crystal, space group, theory, result
RbAu, "Pm-3m, no. 221", HSE06, computed minimum direct band gap 1.81 eV; bandgap calculated with spin–orbit coupling (SOC) 0.28 eV; computed minimum vertical band gap in the presence of SOC 1.35 eV
AgIn3As2Te2, "C2, no. 5", HSE06+D3, computed minimum direct band gap 0.66 eV; bandgap calculated with spin–orbit coupling (SOC) 0.53 eV; crystal density 5.98 g/cm³; formation energy ΔE_cp relative to the most competing phases 45 meV atom⁻¹